Calculated properties

GeO2 in Pna21 / r²SCAN / E_f: -1.75 eV/atom [experiment: GeO2 (hexagonal, P3121): formation enthalpy = -558.35 kJ/mol, or -1.929 eV/atom (298 K)]
tetragonal LiCa2NS in P4/mmm, #123 / LAK / E_f: -1.36 eV/atom
cubic Ni2CoSn in F-43m, #216 / MS1 (remark: doubtful: it includes the strain energy of another functional's geometry) / E_f: -0.12 eV/atom
stannite-type Cu2ZnGeTe4 / PET-OMat-S (machine-learned potential) / E_f: -0.19 eV/atom
monoclinic YSc2HfN4 in P2/m, #10 / r²SCAN / E_f: -2.07 eV/atom
ZrCoGe2 in P4/nmm / r2SCAN+rVV10 / E_f: -0.53 eV/atom
Pb3Sn2SeTe4 in Cm / GGA-PBEsol (remark: doubtful: it relaxed to a cell whose proportions differ from the given one's by over 8%) / E_f: -0.37 eV/atom
orthorhombic ScIr5 in Cmmm, #65 / r²SCAN / E_f: -0.42 eV/atom
orthorhombic ZrSc2Pt3Hg3 in Amm2, #38 / GGA-PBEsol / E_f: -0.72 eV/atom
rhombohedral PbRe2O6 in R-3m, #166 / r²SCAN / E_f: -1.63 eV/atom
monoclinic LuSc3Ti2Co6 in Cm, #8 / MACE-MPA-0 (machine-learned potential) / E_f: -0.34 eV/atom
trigonal RbCdInBr6 in P312, #149 / MACE-MPA-0+D3(BJ) (machine-learned potential) / E_f: -1.34 eV/atom
BaVN3 in Cmcm / HSE / E_f: -0.85 eV/atom
rhombohedral Pb4MgS2Se3 in R-3m, #166 / MS-PBEl (remark: doubtful: it includes the strain energy of another functional's geometry) / E_f: -0.61 eV/atom
orthorhombic Ti2RuAl in Pmma, #51 / GGA-PBEsol / E_f: -0.50 eV/atom
orthorhombic LaCu4Ge2 in Cmmm, #65 / r²SCAN / E_f: -0.35 eV/atom
tetragonal ordered PbS0.8Se0.2 in I4/m, #87 / WC (remark: doubtful: it includes the strain energy of another functional's geometry) / E_f: -0.55 eV/atom
monoclinic Ti3Pt2Ga2 in C2/m, #12 / r²SCAN / E_f: -0.75 eV/atom
monoclinic C16H12Cl2OS in P2_1, #4 / r2SCAN+rVV10 / E_f: -0.07 eV/atom
ScTaZn4 in P63mc / HSE / E_f: -0.08 eV/atom
rhombohedral ordered MgS0.5Se0.5 in R-3m, #166 / RPA@r2SCAN / E_f: -1.66 eV/atom
KAg2F4 in C2/c / r²SCAN / E_f: -1.76 eV/atom
tetragonal Sr2Cu2MgO2Se2 in I4/mmm, #139 / r2SCAN+D3(BJ)-ATM / E_f: -1.91 eV/atom
Sr6Bi2PI3 in C2/m / r2SCAN+rVV10 / E_f: -1.53 eV/atom
trigonal NbVSi3C5 in P3m1, #156 / SevenNet-l3i5 (machine-learned potential) / E_f: -0.05 eV/atom
orthorhombic ordered Ba0.5Sr0.5Zn2 in Imm2, #44 / PET-OMat-S (machine-learned potential) (remark: doubtful: it relaxed to a cell whose proportions differ from the given one's by over 8%) / E_f: -0.21 eV/atom
Nb2W4Mo3 in P-3m1 / r²SCAN / E_f: -0.05 eV/atom
hexagonal RhCo6Pt in P-6m2, #187 / r²SCAN / E_f: -0.07 eV/atom
tetragonal Mn2FeIr2CoAl2 in P-4m2, #115 / r2SCAN+rVV10 (remark: doubtful: it includes the strain energy of another functional's geometry) / E_f: -0.50 eV/atom
tetragonal ZrAuAg in I4mm, #107 / GGA-PBEsol / E_f: -0.39 eV/atom
WZrTi2N4 in Pmm2 / GGA-PBEsol / E_f: -1.46 eV/atom
cubic NaEuTl2 in Fm-3m, #225 / r²SCAN / E_f: -0.36 eV/atom